[r2SCAN+rVV10] CsNpSeS (space group P-3m1): calculated minimum direct energy gap = 0.60 eV
[PBEsol+DMFT] La2Mn2CSi2 (space group C2/m): largest persistent d-electron local moment in the paramagnet = 0.507 Bohr magnetons, largest instantaneous d-shell magnetic moment = 1.994 Bohr magnetons, quasiparticle mass enhancement = 1.377
[r2SCAN+rVV10 with HSE06 band edges] Pd5B2(100) [C2/c]/CuAlSe2(103) [I-42d] (remark: this method failed a lab check: a barrier's change between two metals on one substrate): φBn = 1.41 eV, φBp = 0.90 eV
[r2SCAN] trigonal Cs3Na2AgF9 (space group P-3m1): Vzz at the Na nucleus = 0.27 ×10²¹ V/m², asymmetry parameter of the electric field gradient at Na = 0.72, size of the Na NMR quadrupolar coupling CQ = 0.689 MHz, highest nuclear quadrupole resonance frequency of sodium = 0.373 MHz, Vzz at the Ag nucleus = -13.8 ×10²¹ V/m², asymmetry parameter of the electric field gradient at Ag = 0.02
[r2SCAN] La3Pt2Ga4 (space group C2/m): imaginary part of the dielectric constant due to interband transitions at 3 eV = 12, imaginary part of the dielectric constant due to interband transitions at 5 eV = 9.4
[HSE06] orthorhombic Mg2(SeO3)F2 (space group Pnma), substitutional holmium impurity at the magnesium site (remark: 4f levels left out): E(+/-) - E_VBM = 4.53 eV, E_CBM - E(+/-) = 2.28 eV
[LDA] monoclinic K3CaHP2O8 (space group C2/m): calculated widest DOS gap near the Fermi level EF = 4.917 eV, calculated gap between the highest occupied and lowest unoccupied levels = 4.917 eV
[r2SCAN] La2Ni4CuGe3 (space group P-4m2): density of states at the Fermi level = 0.67 per eV per atom